We ran r²SCAN with spin–orbit coupling on conduction electrons in Ge3 O25 P6 Si2 in No. 163 and found that its peak relaxation-time-normalized power factor at 300 K is 3.4 ×10¹⁰ W/(m K² s), its peak relaxation-time-normalized power factor at 600 K is 9.0 ×10¹⁰ W/(m K² s) and its peak relaxation-time-normalized power factor at 900 K is 14 ×10¹⁰ W/(m K² s).
When holes in Ba2HoNbO6 in Fm-3m is calculated with r²SCAN with spin–orbit coupling, the peak relaxation-time-normalized power factor at 300 K is 35 ×10¹⁰ W/(m K² s), the peak relaxation-time-normalized power factor at 600 K is 63 ×10¹⁰ W/(m K² s) and the peak relaxation-time-normalized power factor at 900 K is 77 ×10¹⁰ W/(m K² s).
When holes in LiSr2NH2 in Pnma is calculated with r²SCAN with spin–orbit coupling (remark: The holes are so heavy that they may hop rather than move in bands, which the calculation assumes), the peak relaxation-time-normalized power factor at 300 K is 24 ×10¹⁰ W/(m K² s), the peak relaxation-time-normalized power factor at 600 K is 20 ×10¹⁰ W/(m K² s) and the peak relaxation-time-normalized power factor at 900 K is 16 ×10¹⁰ W/(m K² s).
When positive charge carriers (holes) in Al1 Cu1 Ge1 Se4 in No. 82 is calculated with HSE06 with spin–orbit coupling, the peak τ-scaled power factor σS²/τ at 300 K under the constraint abs(S) ≥ 100 μV K⁻¹ is 18 ×10¹⁰ W/(m K² s).
We ran HSE06 with spin–orbit coupling on conduction electrons in monoclinic GaAlO3 in No. 12 and found that its peak relaxation-time-normalized power factor at 300 K is 2.4 ×10¹⁰ W/(m K² s), its peak relaxation-time-normalized power factor at 600 K is 6.8 ×10¹⁰ W/(m K² s) and its peak relaxation-time-normalized power factor at 900 K is 12 ×10¹⁰ W/(m K² s).
When conduction electrons in Bi1 Cu1 Se2 in No. 62 is calculated with HSE06 with spin–orbit coupling, the peak relaxation-time-normalized power factor at 300 K is 24 ×10¹⁰ W/(m K² s), the peak relaxation-time-normalized power factor at 600 K is 51 ×10¹⁰ W/(m K² s) and the peak relaxation-time-normalized power factor at 900 K is 69 ×10¹⁰ W/(m K² s).
We ran r²SCAN with spin–orbit coupling on holes in half-Heusler YPdBi in F-43m (remark: The undoped crystal's own electrons and holes change the coefficient by 10 μV/K or more up to 10¹⁹ per cm³ at 300 K, up to 10²⁰ at 600 K and up to 10²⁰ at 900 K, and the second set's often at heavier doping and lower temperature too. Those values, of which some even have their sign reversed, hang on the gap, and on giving electrons and holes the same relaxation time. HSE06 gives these bands a gap of 0.12 eV) and found that its peak relaxation-time-normalized power factor at 300 K is 3.5 ×10¹⁰ W/(m K² s), its peak relaxation-time-normalized power factor at 600 K is 9.4 ×10¹⁰ W/(m K² s) and its peak relaxation-time-normalized power factor at 900 K is 17 ×10¹⁰ W/(m K² s).
When positive charge carriers (holes) in Al11 In1 O17 in No. 194 is calculated with r²SCAN with spin–orbit coupling, the peak relaxation-time-normalized power factor at 300 K is 9.5 ×10¹⁰ W/(m K² s), the peak relaxation-time-normalized power factor at 600 K is 12 ×10¹⁰ W/(m K² s) and the peak relaxation-time-normalized power factor at 900 K is 12 ×10¹⁰ W/(m K² s).
When conduction electrons in C8H8O4Zn in No. 2 is calculated with HSE06 with spin–orbit coupling, the peak relaxation-time-normalized power factor at 300 K is 4.4 ×10¹⁰ W/(m K² s), the peak relaxation-time-normalized power factor at 600 K is 8.0 ×10¹⁰ W/(m K² s) and the peak relaxation-time-normalized power factor at 900 K is 9.6 ×10¹⁰ W/(m K² s).
When positive charge carriers (holes) in Cd3 S1 Se2 in No. 9 is calculated with HSE06 with spin–orbit coupling, the peak τ-scaled power factor σS²/τ at 300 K under the constraint abs(S) ≥ 100 μV K⁻¹ is 7.3 ×10¹⁰ W/(m K² s).
We ran r²SCAN with spin–orbit coupling on conduction electrons in Ca3 O7 Zr2 in No. 63 and found that its peak relaxation-time-normalized power factor at 300 K is 5.6 ×10¹⁰ W/(m K² s), its peak relaxation-time-normalized power factor at 600 K is 15 ×10¹⁰ W/(m K² s) and its peak relaxation-time-normalized power factor at 900 K is 26 ×10¹⁰ W/(m K² s).
We ran r²SCAN with spin–orbit coupling on positive charge carriers (holes) in As2 Ba1 O8 Si1 in No. 12 and found that its peak relaxation-time-normalized power factor at 300 K is 17 ×10¹⁰ W/(m K² s), its peak relaxation-time-normalized power factor at 600 K is 29 ×10¹⁰ W/(m K² s) and its peak relaxation-time-normalized power factor at 900 K is 35 ×10¹⁰ W/(m K² s).
When conduction electrons in Ba1 Si1 Zn1 in No. 194 is calculated with HSE06 with spin–orbit coupling, the peak relaxation-time-normalized power factor at 300 K is 0.37 ×10¹⁰ W/(m K² s), the peak relaxation-time-normalized power factor at 600 K is 1.3 ×10¹⁰ W/(m K² s) and the peak relaxation-time-normalized power factor at 900 K is 2.9 ×10¹⁰ W/(m K² s).
When positive charge carriers (holes) in Ag1 Cu1 F2 Se2 Sr2 in No. 115 is calculated with HSE06 with spin–orbit coupling, the peak τ-scaled power factor σS²/τ at 300 K under the constraint abs(S) ≥ 100 μV K⁻¹ is 7.6 ×10¹⁰ W/(m K² s).
We ran r²SCAN with spin–orbit coupling on conduction electrons in Ag3 P6 Si3 Sn2 in No. 217 (remark: The undoped crystal's own electrons and holes change the coefficient by 10 μV/K or more up to 10¹⁹ per cm³ at 600 K and up to 10²⁰ at 900 K, and the second set's often at heavier doping and lower temperature too. Those values hang on the gap, and on giving electrons and holes the same relaxation time. r2SCAN usually makes a gap too narrow. HSE06 gives these bands a gap of 0.49 eV) and found that its peak relaxation-time-normalized power factor at 300 K is 10 ×10¹⁰ W/(m K² s), its peak relaxation-time-normalized power factor at 600 K is 30 ×10¹⁰ W/(m K² s) and its peak relaxation-time-normalized power factor at 900 K is 45 ×10¹⁰ W/(m K² s).
When conduction electrons in Na1 O3 Rb1 Ti1 in No. 15 is calculated with HSE06 with spin–orbit coupling, the peak relaxation-time-normalized power factor at 300 K is 7.1 ×10¹⁰ W/(m K² s), the peak relaxation-time-normalized power factor at 600 K is 16 ×10¹⁰ W/(m K² s) and the peak relaxation-time-normalized power factor at 900 K is 21 ×10¹⁰ W/(m K² s).
We ran HSE06 with spin–orbit coupling on holes in CuGaCOCl4 in P-1 (remark: The holes are so heavy that they may hop rather than move in bands, which the calculation assumes) and found that its peak relaxation-time-normalized power factor at 300 K is 4.6 ×10¹⁰ W/(m K² s), its peak relaxation-time-normalized power factor at 600 K is 4.8 ×10¹⁰ W/(m K² s) and its peak relaxation-time-normalized power factor at 900 K is 4.9 ×10¹⁰ W/(m K² s).
When positive charge carriers (holes) in Ga7 S10 in No. 155 is calculated with HSE06 with spin–orbit coupling (remark: The holes are so heavy that they may hop rather than move in bands, which the calculation assumes), the peak relaxation-time-normalized power factor at 300 K is 4.7 ×10¹⁰ W/(m K² s), the peak relaxation-time-normalized power factor at 600 K is 9.0 ×10¹⁰ W/(m K² s) and the peak relaxation-time-normalized power factor at 900 K is 13 ×10¹⁰ W/(m K² s).
We ran r²SCAN with spin–orbit coupling on conduction electrons in C4H8Cl2GeO2 in No. 15 and found that its peak relaxation-time-normalized power factor at 300 K is 14 ×10¹⁰ W/(m K² s), its peak relaxation-time-normalized power factor at 600 K is 27 ×10¹⁰ W/(m K² s) and its peak relaxation-time-normalized power factor at 900 K is 38 ×10¹⁰ W/(m K² s).
We ran HSE06 with spin–orbit coupling on electrons in SrPO3F in P21/c and found that its peak relaxation-time-normalized power factor at 300 K is 2.9 ×10¹⁰ W/(m K² s), its peak relaxation-time-normalized power factor at 600 K is 8.1 ×10¹⁰ W/(m K² s) and its peak relaxation-time-normalized power factor at 900 K is 15 ×10¹⁰ W/(m K² s).
When electrons in Cu2MgSiSe2S2 in C2 is calculated with r²SCAN with spin–orbit coupling, the peak relaxation-time-normalized power factor at 300 K is 5.5 ×10¹⁰ W/(m K² s), the peak relaxation-time-normalized power factor at 600 K is 25 ×10¹⁰ W/(m K² s) and the peak relaxation-time-normalized power factor at 900 K is 51 ×10¹⁰ W/(m K² s).
We ran HSE06 with spin–orbit coupling on electrons in CaSb2O4 in C2/m and found that its peak relaxation-time-normalized power factor at 300 K is 9.7 ×10¹⁰ W/(m K² s), its peak relaxation-time-normalized power factor at 600 K is 21 ×10¹⁰ W/(m K² s) and its peak relaxation-time-normalized power factor at 900 K is 39 ×10¹⁰ W/(m K² s).
We ran HSE06 with spin–orbit coupling on positive charge carriers (holes) in Ga3 P1 Te3 in No. 8 and found that its peak relaxation-time-normalized power factor at 300 K is 7.1 ×10¹⁰ W/(m K² s), its peak relaxation-time-normalized power factor at 600 K is 19 ×10¹⁰ W/(m K² s) and its peak relaxation-time-normalized power factor at 900 K is 28 ×10¹⁰ W/(m K² s).
When positive charge carriers (holes) in C1 Si7 in No. 215 is calculated with r²SCAN with spin–orbit coupling (remark: The undoped crystal's own electrons and holes change the coefficient by 10 μV/K or more up to 10²⁰ per cm³ at 300 K, up to 10²⁰ at 600 K and up to 10²⁰ at 900 K, and the second set's often at heavier doping and lower temperature too. Those values hang on the overlap, and on giving electrons and holes the same relaxation time. r2SCAN can close a real gap. HSE06 gives these bands a gap of 0.20 eV), the peak relaxation-time-normalized power factor at 300 K is 11 ×10¹⁰ W/(m K² s), the peak relaxation-time-normalized power factor at 600 K is 39 ×10¹⁰ W/(m K² s) and the peak relaxation-time-normalized power factor at 900 K is 81 ×10¹⁰ W/(m K² s).